Calculations on 3R-NbS2 (R3m) with optB86b-vdW yield an atomic volume of 19.3 Å3/atom. With DFT-r2SCAN, we obtain for orthorhombic Ti5Co6Al (Immm) a shear modulus of 99.6 GPa, a modulus of elasticity of 249 GPa, a Poisson's ratio ν of 0.25, a D_calc of 6.58 g/cc, a bulk modulus of 166 GPa and a universal elastic anisotropy index of 0.02. Calculations on trigonal BaCu2GeS4 (P3121) (evaluated at temperature T = 300 K) with DFT-r2SCAN yield a frequency at 50% cumulative lattice thermal conductivity for 100 nm grains of 40 cm⁻¹ and a frequency at 90% cumulative lattice thermal conductivity for 100 nm grains of 62 cm⁻¹. With r2SCAN+rVV10, we obtain for monoclinic RbGeH2 (C2) a main component Vzz of the EFG tensor at Rb of -1.70 ×10²¹ V/m², an EFG asymmetry (Rb) of 0.30, an absolute value of eQV_zz/h at the rubidium nucleus of 5.49 MHz, a highest pure quadrupole resonance frequency of rubidium of 2.79 MHz, a main component Vzz of the EFG tensor at Ge of -11.5 ×10²¹ V/m² and an EFG asymmetry (Ge) of 0.54. Calculations on cubic Cs2LiCeCl6 (Fm-3m) with r2SCAN+U yield an average Bader volume per Cs atom of 38.9 Å3, an average Bader volume per Li atom of 3.8 Å3, an average Bader volume per Ce atom of 19.5 Å3 and an average Bader volume per Cl atom of 34.0 Å3. Calculations on CuBiOTe (P4/nmm) with DFT-PBEsol yield an electronic density of states near the Fermi level (within about 0.2 eV) of 0.102 states/eV per atom. Calculations on tetragonal LiSc2Mg5 (I4/mmm) with DFT-r2SCAN yield a real dielectric function ε1(633 nm) of -6.2 and a dielectric loss factor ε″ at 633 nm wavelength of 17. With DFT-r2SCAN, we obtain for rhombohedral PdAu4 (R-3m) a net magnetization of 0.00 μB/atom. Calculations on hexagonal CaAl5 (P6/mmm) with DFT-r2SCAN yield a C11 of 101 GPa, a C12 of 42.8 GPa, a C13 of 43.8 GPa, a C33 of 148 GPa and a C44 of 31.0 GPa. With DFT-r2SCAN, we obtain for triclinic NbAsO4 (P-1) a C24 of -6.8 GPa, a C25 of -0.7 GPa, a C26 of -0.1 GPa, a C34 of 7.9 GPa, a C35 of 7.4 GPa and a C36 of -0.9 GPa. With DFT-r2SCAN, we obtain for orthorhombic Co2AgZn3 (Cmmm) an atomic volume of 13.3 Å3/atom. Calculations on tetragonal Sr2BiH2 (I4/mmm) with DFT-r2SCAN (remark: without LO-TO splitting) yield a highest phonon wavenumber at q = 0 (without LO–TO splitting) of 937 cm⁻¹. With DFT-HSE06, we obtain for a rhodium dopant on a titanium site in TiO2 glass (avg. over sites) (remark: this method failed its lab check; a learned potential made the glass) a Hubbard correlation energy U_eff of the center with charge 0 of 0.50 eV, a Hubbard correlation energy U_eff of the center with charge -1 of 1.12 eV and a Hubbard correlation energy U_eff of the center with charge -2 of 0.39 eV. With DFT-r2SCAN, we obtain for orthorhombic ScZrZnIn (Pmmm) an enthalpy of formation of -0.39 eV/atom. With DFT-r2SCAN, we obtain for ZrNi3 on diamond(001) an areal energy density of the interface of 3.61 J m⁻². Calculations on rhombohedral LiNbS3 (R3c) with DFT-PBEsol yield an atomic volume of 18.7 Å3/atom. With r2SCAN+D3(BJ), we obtain for orthorhombic Li2SiS3 (Cmc21) (pressure: 8 GPa) a wavenumber of the lowest-lying optical phonon at the Brillouin zone centre (negative if imaginary) of 80.95 cm⁻¹, an average ε∞ of 4.447 and a polarization-averaged long-wavelength refractive index of 2.109. With N12, we obtain for a neutral selenium-site vacancy in rhombohedral Pb2Sn2SeTe3 (R-3m) (vs. pure elements, 32 atoms/cell) (remark: doubtful: it includes the strain energy of another functional's geometry) a ΔEf of 2.09 eV. With DFT-r2SCAN, we obtain for monoclinic Li2NbO3 (C2/m) an E_hull of 76 meV/atom, a cohesive energy per atom of 5.56 eV/atom and a D_calc of 4.49 g/cc. Calculations on YAg2Sn (Pmmn) with DFT-r2SCAN yield an intraband plasma frequency of 3.62 eV, an rms Fermi velocity ⟨v_F²⟩^(1/2) of 5.36 ×10⁵ m/s, a resistivity–mean free path product (ρλ) of 21.3 ×10⁻¹⁶ Ω m², a minimum plasma frequency of 2.95 eV, a Drude plasma energy (maximum over directions) of 4.22 eV and an electrical resistivity times electron mean free path (ρ·λ) for transport along the best axis of 17.6 ×10⁻¹⁶ Ω m². Calculations on Ba2Ca2Sb2O (I4/mmm) with HSE06 with spin-orbit coupling yield a HSE06 direct–fundamental gap difference including SOC of 0.00 eV and a spin–orbit lowering of the HSE06 gap Eg of 0.23 eV. Calculations on the (001) surface of Sc2TiNbGe2 (P-4m2) (14.6 Å film) with r2SCAN+SOC yield a work function φ of 2.83 eV. Calculations on a fluorine dopant on an oxygen site (site 1 of 4) in triclinic K2PbO2 (P-1) (1/16 substitution) with r2SCAN+rVV10 (remark: doubtful: the result may have an error that comes from the set-up or the analysis) yield a largest atomic spin magnetic moment of 0.076 Bohr magnetons. Calculations on Ta(110) on a NaTaO3(001) substrate with r2SCAN+rVV10 yield a metal–substrate distance of 1.22 Å. With r2SCAN+U, we obtain for a rhombohedral NiPdF6(01-12) slab (R-3) (top layer a half-occupied layer of F, then 2 F and NiPd) a magnetic moment within the atomic spheres of the uppermost Ni atoms of 1.71 Bohr magnetons. Calculations on AgInS2 (Pmn21) with r2SCAN+rVV10 yield an abs. cross section per particle volume (small sphere in water, 400–700 nm) of 8.0 μm²/μm³ and an abs. cross section per particle volume (small sphere in water, 700–1350 nm) of 3.0 μm²/μm³. With r2SCAN with HSE06 band edges, we obtain for a nitrogen-site vacancy in tetragonal MgGa2SiN4 (I-42m) a zero-phonon line for hole capture in charge state 0 of 3.25 eV, a relaxation energy for hole capture in charge state 0 of 0.70 eV, an average phonon energy ⟨ħω⟩ for hole trapping at a defect of charge 0 of 62 meV, a Huang–Rhys factor (lower bound) for hole capture in the 0 charge state of 11.3, a classical barrier for nonradiative hole capture in charge state 0 of 2.33 eV and a photoluminescence peak energy for radiative recombination of a valence-band hole with the defect in charge state 0 of 2.55 eV. Calculations on Sc2Co2Si (Immm) with DFT-r2SCAN yield a Curie point temperature of 327 K, a MFA critical temperature Tc of 644 K and a Weiss temperature θW of 644 K. With r2SCAN+rVV10, we obtain for tetragonal Ag2MgAsSe4 (I-4) a T_vis of a 10 nm film of 61 %, a spectral width of the indefinite-permittivity range of 0.20 eV and a mean imaginary dielectric constant ε₂ due to interband transitions at wavelengths of 800 to 2500 nm of 3.0. Calculations on tetragonal Cs3Au2Br (P4/mmm) with DFT-r2SCAN yield an average electron effective mass of 0.47 m_e. With PET-MAD-S 1.6 (machine-learned potential), we obtain for YInF4 (C2/c) an atomic volume of 18.5 Å3/atom. With r2SCAN+rVV10, we obtain for monoclinic NHS2O4F2 (P21) a shear modulus of 7.9 GPa, a modulus of elasticity of 20.2 GPa, a Poisson's ratio ν of 0.27, a D_calc of 2.39 g/cc, a bulk modulus of 14.0 GPa and a universal elastic anisotropy index of 1.4.